Calculated properties

[r2SCAN+D3(BJ)] Ta5WRu4 [P4/mmm]: cell volume = 157.6 Å³, number of formula units Z = 1, volume per atom = 15.76 Å³
[PBEsol] tetragonal C2SiSn [P-4m2]: cell volume = 51.48 Å³, number of formula units Z = 1
[HSE06] tetragonal GeIr2PY [I4mm]: cell volume (10 atoms) = 163.3 Å³, volume per atom = 16.33 Å³
[PBEsol] rhombohedral ClLuPY [R3m]: cell volume (hexagonal axes) = 254.0 Å³, number of atoms in the cell = 12
[r²SCAN] PdP2 [C2/c]: cell volume (Z = 4) = 202.4 Å³
[LDA] rocksalt ClLi [Fm-3m]: cell volume = 122.3 Å³, number of atoms in the cell = 8
[r²SCAN] orthorhombic LaO3Y [Ibca]: cell volume = 1330 Å³, number of atoms in the cell = 80
[PBEsol] CoNiGe2Si2 [R-3m]: cell volume (hexagonal axes, Z = 3) = 246.8 Å³
[r²SCAN] tetragonal Al2MoRh3 [P4/mmm]: cell volume (Z = 1) = 81.73 Å³, volume per atom = 13.62 Å³
[r²SCAN] cubic MgRh2Si [Fm-3m]: cell volume (Z = 4) = 210.7 Å³
[PET-MAD-S 1.6+D3(BJ) (machine-learned potential)] tetragonal Bi2O2Se [I4/mmm]: cell volume = 182.5 Å³, number of atoms in the cell = 10
[r²SCAN] monoclinic BGeO3 [C2]: cell volume = 311.6 Å³, number of formula units Z = 4
[r²SCAN] cubic AuMn4S8 [F-43m]: cell volume = 984.4 Å³, number of atoms in the cell = 52
[PET-MAD-S 1.6 (machine-learned potential)] monoclinic S2Ti [C2/m]: cell volume = 525.4 Å³, number of formula units Z = 8
[PBEsol] NbW5 [P-3m1]: cell volume (6 atoms) = 95.62 Å³
[PBE] orthorhombic LaO6TaTi [Pna2_1]: cell volume (Z = 4) = 461.9 Å³, volume per atom = 12.83 Å³
[r²SCAN] rhombohedral S2U2Y [R-3m]: cell volume (hexagonal axes, 15 atoms) = 304.6 Å³, volume per atom = 20.31 Å³
[MACE-MPA-0 (machine-learned potential)] monoclinic Ca2MgS3 [Cc]: cell volume = 683.8 Å³, number of atoms in the cell = 24, volume per atom = 28.49 Å³
[r²SCAN] monoclinic CaK2S4Sn2 [C2/m]: cell volume = 556.2 Å³, number of formula units Z = 2, volume per atom = 30.90 Å³
[r2SCAN+rVV10] trigonal Al2Mg2Se5 [P-3m1]: cell volume = 208.3 Å³, number of formula units Z = 1
[r²SCAN] monoclinic BC5La [C2]: cell volume = 162.4 Å³, number of atoms in the cell = 14
[HSE06] orthorhombic AlCuNi2 [Pmmm]: cell volume = 45.49 Å³, number of atoms in the cell = 4, volume per atom = 11.37 Å³
[r2SCAN+rVV10] β-SnSe [Cmcm]: cell volume = 211.7 Å³, number of formula units Z = 4
[r²SCAN] trigonal CdSe3Sn3Te3Zn2 [P31m]: cell volume (12 atoms) = 359.1 Å³
[r²SCAN] tetragonal AgCoNi [I4mm]: cell volume = 77.83 Å³, number of atoms in the cell = 6
[r²SCAN] NaSiPS [I212121]: cell volume (Z = 4) = 341.0 Å³
[PBE] HoPt3 [Pm-3m]: cell volume = 69.32 Å³, number of atoms in the cell = 4
[revPBE] tetragonal GaSb2Tl [P-4m2]: cell volume = 140.3 Å³, number of atoms in the cell = 4
[PBEsol] hexagonal N4Nb3V [P-6m2]: cell volume = 80.98 Å³, number of atoms in the cell = 8
[r²SCAN] monoclinic Hf4PS5 [C2/m]: cell volume (20 atoms) = 408.8 Å³
[r²SCAN] hexagonal GaIn2N3 [P6_1]: cell volume = 505.1 Å³, number of atoms in the cell = 36
[PET-MAD-S 1.6 (machine-learned potential)] tetragonal PtSeSr2 [P4/mmm]: cell volume = 118.9 Å³, number of atoms in the cell = 4